Simulation summary

According to GGA-PBEsol, MnGe in P213 has a conventional cell volume (Z = 4) of 102.7 Å³.
At the r2SCAN+rVV10 level, C12H12Cu2N2O10 in P-1 shows a conventional cell volume of 333.6 Å³, a number of formula units Z of 1 and a volume per atom of 8.780 Å³.
According to PBE+D3(BJ), SrGeAs2 in P3m1 has a volume of the unit cell of 124.6 Å³ and a number of formula units Z of 1.
According to r2SCAN+rVV10, CuK2SbSe4 in C222 has a volume of the unit cell of 429.0 Å³ and a number of atoms in the cell of 16.